First-principles data

Ge₅Te₄S (Imm2) / r2SCAN+rVV10 / electron DOS effective mass: 0.98 m₀ / N_C (300 K): 2.4e+19 cm⁻³ / energy separation to the next conduction band: 0.09 eV / effective mass (holes): 0.15 m₀ / hole DOS effective mass: 0.27 m₀ / effective DOS N_v (T = 300 K): 3.6e+18 cm⁻³
thulium uranium oxide Tm₆UO₁₂ (R3̄), oxygen-site vacancy, site 18f at 0.03 0.22 0.4 / r2SCAN with HSE06 band edges (remark: further charges may be stable) / ZPL energy for hole capture by the +1 charge state: 2.25 eV / Franck–Condon shift for hole capture at charge +1: 0.73 eV / mean phonon energy ħω for hole capture at q = +1: 77 meV / lower bound on the Huang–Rhys factor S for hole capture in charge state +1: 9.5 / classical barrier ΔE_b for non-radiative hole capture in the +1 charge state: 0.80 eV / E_em (radiative h⁺ capture, initial charge +1): 1.52 eV